{"formula": "Ni₃ZnGaGe", "sg": "P-6m2, #187", "xc": "DFT-r2SCAN", "net moment m per formula unit [Bohr magnetons]": 0.00}
{"formula": "Mg₂₆MnO₂₇", "sg": "Fm-3m, #225", "xc": "DFT-r2SCAN", "remark": "the magnetic order is undecided", "magnetic moment per formula unit [μB]": 5.00}
{"formula": "TlBi3Te2I6", "sg": "Pc", "xc": "r2SCAN+rVV10", "magnetic moment [μB per formula unit]": 0.00}
{"formula": "hexagonal Laves phase GdRu₂", "xc": "DFT-r2SCAN", "net moment [μB/formula unit]": 6.25}
{"formula": "Ti₃Ir₃Al₂", "sg": "R3m, #160", "xc": "DFT-PBEsol", "total magnetic moment [μB/formula unit]": 0.00}
{"formula": "K₄Mn₃NiP₄", "sg": "P-42m, #111", "xc": "DFT-r2SCAN", "remark": "the magnetic order is undecided", "total magnetic moment per formula unit [μB]": 3.0}
{"formula": "doubly ordered perovskite NaLaMgWO₆", "sg": "P2₁, #4", "xc": "DFT-r2SCAN", "total spin moment per formula unit [μB]": 0.00}
{"formula": "FeIrPtNi", "sg": "P2/m, #10", "xc": "DFT-PBE", "remark": "not the ground state", "net magnetic moment [μB per formula unit]": 4.11}
{"formula": "Co₂Ni₆Cu₃", "sg": "R-3m, #166", "xc": "DFT-r2SCAN", "total magnetic moment per formula unit [μB]": 7.22}
{"formula": "GdPd3As2", "sg": "C2/m", "xc": "DFT-r2SCAN", "remark": "the magnetic order is undecided", "total magnetic moment [μB/formula unit]": 0.00}
{"formula": "Fe₄Ru₇CuSn₄", "sg": "P-43m, #215", "xc": "DFT-r2SCAN", "magnetic moment [μB per formula unit]": 17.4}
{"formula": "cubic LaCoO₃", "sg": "Pm-3m, #221", "xc": "DFT-r2SCAN", "remark": "other calculations of this phase find no net moment", "net magnetic moment [μB/formula unit]": 1.35}